Computed values

formula  symmetry  case  functional  median mean free path of heat-carrying phonons [nm]  median vg of heat-carrying phonons [km/s]  median τ of heat-carrying phonons [ps]
Mg2AlTaN4  Pmn21  at 300 K  r²SCAN  380  3.6  85
y-O7Si2Y2  -  absolute temperature 600 K  r²SCAN  24  3.6  5.3
Mg2V2O7  C2/c  at 300 K  r²SCAN  9.4  2.7  4.0
CoRhAsO6  P-31c  at 600 K  r²SCAN+U  21  3.5  5.8
AlCaO6ScSi  C2  absolute temperature 600 K  r²SCAN  12  3.9  2.5
MgSnAsP  Cc  at 600 K  r²SCAN+rVV10  89  2.4  35
Y4TeSe5  C2/m  at 300 K  r²SCAN+rVV10  20  1.8  12
As2Rb2S6Zr  P-3  absolute temperature 300 K  r²SCAN+rVV10  8.1  1.8  4.4
orthoferrite FeO3Sm  -  absolute temperature 300 K  r²SCAN+U  58  3.0  16
Al6B4Cu2O17  Cm  absolute temperature 300 K  r²SCAN  39  4.5  9.5
RuIrF6  P312  at 300 K  r²SCAN  44  2.5  16
Nb2O5  P2_1/m  absolute temperature 300 K  r²SCAN+rVV10  16  3.1  5.2
NbP2S6  P1  absolute temperature 600 K  r²SCAN+rVV10  21  2.6  7.2
Ba2MnTe3  Pnma  at 300 K  r²SCAN+rVV10  20  1.5  14
B2Cu2SSe3  C2  absolute temperature 300 K  r²SCAN  130  3.0  37
ErKO2  R-3m  absolute temperature 600 K  r²SCAN  15  3.0  4.2
Cs3I4Re3S4  Fm-3m  absolute temperature 300 K  r²SCAN+rVV10  13  1.0  12
Mg3Si2Sr  C2/m  absolute temperature 600 K  r²SCAN  16  3.3  4.4
InO8P2V  C2/m  absolute temperature 600 K  r²SCAN+U  17  3.5  4.8
ErPtSb  F-43m  absolute temperature 600 K  r²SCAN  14  1.8  7.3
BaGe(AsO4)2  C2/m  at 300 K  r²SCAN  5.1  2.6  2.5
BaDy2O5Pd  P4/mbm  absolute temperature 300 K  r²SCAN  10  2.5  4.6
Ba4OSb2  I4mm  absolute temperature 300 K  r²SCAN+rVV10  21  1.8  9.7
half-Heusler DyNiSb  -  absolute temperature 600 K  r²SCAN  14  2.4  6.4